Calculated properties

crystal	space group	functional	result
yttrium tin selenide Y₂SnSe₄	R-3m	r²SCAN+rVV10	cell volume V (hexagonal axes, 21 atoms) 591.8 Å³
FeNi2Ga	P4/mmm	DFT (LDA)	unit cell volume 43.57 Å³; number of atoms in the cell 4; volume per atom 10.89 Å³
Mg₂Be₄S₃Se₃	P3m1	HISS+SOC	volume of the conventional unit cell 219.5 Å³; number of formula units Z 1; volume per atom 18.29 Å³
NaLi₄Mg₄Zn₅BeAl₅Te₂₀	I-4	DFT (r2SCAN)	unit cell volume 2430 Å³; number of atoms in the cell 80
MnReB8	P2/m	SCAN+rVV10	unit-cell volume 76.93 Å³; number of formula units Z 1; volume per atom 7.693 Å³
TiAs₂S₆	R3	PET-OMAD-S+D3(BJ) (machine-learned potential)	volume of the conventional unit cell (hexagonal axes, 27 atoms) 566.6 Å³
C₁₄N₂H₆SeS	P1	r²SCAN+D4	conventional cell volume (24 atoms) 275.1 Å³
beta-PbO₂	P4₂/mnm	vdW-DF-cx	unit-cell volume (Z = 2) 86.10 Å³
Rb₄Au₄Se₂TeS	Imm2	r²SCAN+D3(BJ)-ATM+SOC	unit cell volume 778.6 Å³; number of formula units Z 2
titanium aluminum oxide TiAlO₃	R-3	DFT-PBEsol	cell volume (hexagonal axes) 284.3 Å³; number of atoms in the cell 30
Cs₂TeCl₄Br₂	I4/mmm	LAK	cell volume V 606.2 Å³; number of atoms in the cell 18
intermetallic ReRu	R-3m	DFT-PBEsol	cell volume (hexagonal axes, 6 atoms) 83.87 Å³
In₃GaS₃Se₃	R3	SOGGA	unit cell volume (hexagonal axes, 30 atoms) 670.8 Å³
intermetallic Ni₃Fe	R-3m	EAM (force field)	volume of the conventional unit cell (hexagonal axes, Z = 3) 128.8 Å³
rubidium silver oxide RbAgO	I4/mmm	SevenNet-0 (machine-learned potential)	unit cell volume 620.7 Å³; number of atoms in the cell 24
PbCl2-type SnCl₂	-	DFT-PBE	conventional cell volume 370.9 Å³; number of atoms in the cell 12